According to r2SCAN+U, Mn2Mo3O8 (space group P63mc) has a percent a-axis strain at 1% volumetric strain of 0.25 and an axial strain ε_c (%) at a volume strain of 1% of 0.49. According to r2SCAN, ZnB₄N₄ (space group P31m, #157) (spin-paired calculation) has a volume per atom of 12.4 Å3/atom. At the r2SCAN level, the Co-Pt-Cu compound CoPt₁₂Cu₃ (space group P4/mmm, #123) shows a D(E_F) of 0.80 per eV per atom. According to r2SCAN+rVV10, Mg(0001) on top of Nb₂O₅(111) (remark: this method failed its lab check) has an interfacial work of separation of 1.28 J/m², a work of adhesion (capped at twice the metal surface energy) of 1.28 J/m² and a θ_c of 21 °. According to r2SCAN+rVV10, TlRhF₆ (thallium rhodium fluoride) (space group C2/m, #12) has a density of states effective mass of holes of 18 m₀, an effective valence band density of states (300 K) of 1.9e+21 per cm³ and a ΔE(VB1–VB2) of 0.01 eV. At the r2SCAN level, Y3MgAg4 (space group P4/mmm) shows a reflectivity (450 nm) of 43 %, a reflectivity (550 nm) of 39 %, a reflectivity (633 nm) of 51 % and a reflectivity (650 nm) of 58 %. At the r2SCAN level, NbV₂As₃ (niobium vanadium arsenide) (space group P6̄m2, #187) shows a ferromagnetic stabilization energy relative to the lowest competing magnetic order of -92 meV per magnetic atom. According to LC-ωPBE, Sr4Ga6O12Te (space group I-43m) (on the lattice of Sr4Al6O12Te) has a lowest optical-branch frequency at the BZ center (negative for an imaginary mode) of -59.91 1/cm. At the r2SCAN level, LiBa₂NpO₆ (lithium barium neptunium oxide) (space group C2/m, #12) shows a mean Bader atomic volume of lithium of 3.2 Å3, a mean Bader atomic volume of barium of 22.8 Å3, a mean Bader atomic volume of neptunium of 12.6 Å3 and a mean Bader atomic volume of oxygen of 14.3 Å3. According to r2SCAN+rVV10, InCdSbTe (space group R3m, #160) (T = 600 K) has a κ_L,a of 2.3 W/m-K, a b-direction phonon thermal conductivity k_ph of 2.3 W/m-K and a κ_ph ∥ c of 2.2 W/m-K. At the r2SCAN level, RhPdZn2 (space group P4/mmm) shows a C_abs/V of a small sphere in water (400–700 nm) of 20 μm²/μm³ and a C_abs/V of a small sphere in water (700–1350 nm) of 6.1 μm²/μm³. According to r2SCAN, NiCuSb₂ (nickel copper antimonide) (space group P3̄m1, #164) has a lightness (L*) of 85, a CIELAB a* of 2, a b* (CIELAB color) of 8 and a CIELAB chroma C* of 8. At the r2SCAN+rVV10 level, ZnSn₂Sb₂ (zinc tin antimonide) (space group C2/m, #12) shows a ρ_calc of 5.68 g/cc, a cohesive energy E_c of 2.87 eV/atom and a density of states at the Fermi energy of 0.004 per eV per atom. At the r2SCAN level, Hf₂ZrPt₄Sb₄ (hafnium zirconium platinum antimonide) (space group I4̄2m, #121) (remark: signs depend on the cell's orientation) shows a 41 component of the linear electro-optic tensor r of 2.15 pm/V and a 63 component of the linear electro-optic tensor r of 2.08 pm/V. According to PET-OMat-S (machine-learned potential), LaAgGa2Al (space group I-4m2) has a lowest optical-branch frequency at the BZ center (negative for an imaginary mode) of 58.37 1/cm. At the LDA level, SnCu₂SeS₂ (space group Cc, #9) shows a formation energy of -0.33 eV/atom. At the r2SCAN level, the Rh-Pt compound Rh₅Pt₄ (space group I4/mmm, #139) shows a per-atom electron population of the occupied Rh(4d) states of 8.1, a band center ε_4d − E_F of occupied Rh states of -2.97 eV, a per-atom electron population of the occupied Pt(5d) states of 8.9 and a band center ε_5d − E_F of occupied Pt states of -3.76 eV. At the r2SCAN level, Hf₇Ca₃C₅O₃N₂ (space group P4/mmm, #123) shows a formation energy of -1.86 eV/atom. At the r2SCAN level, Pd5Bi4 (space group I4/m) shows a DOS at the Fermi level (SOC included) of 0.55 per eV per atom. According to r2SCAN+rVV10, amorphous Ge40Sb29Se31 (remark: a learned potential made the glass) has a harmonic c_V at 500 K of 0.276 J/(g K) and a harmonic c_V at 600 K of 0.278 J/(g K). At the r2SCAN+rVV10 with HSE06 band edges level, a substitutional vanadium impurity at the Bi site in Bi₂AgSe₃Cl (space group P2₁/m, #11) (Wyckoff position 2e (0.53, 0.25, 0.34), at the chemical potential limit most favorable to the defect) shows a formation energy for E_F in the middle of the band gap of 1.29 eV. At the HSE06 level, I-copper tungsten selenide shows an ion-clamped dielectric constant of 6.67, a refractive index n of 2.58, an optical anisotropy Δn of 0.311, a normal-incidence reflectivity from ε_∞ of 0.195 and an electronic polarizability of 25.7 Å³ per formula unit. At the LDA level, layered VLiO₂ (space group R3̄m, #166) shows a formation energy of -2.57 eV/atom. At the r2SCAN+rVV10 level, TaN(101̄0) [P6̄2m]/rhombohedral Fe₂O₃(0001) (remark: this method failed a lab check: work of separation) shows an interfacial work of separation of 4.09 J/m².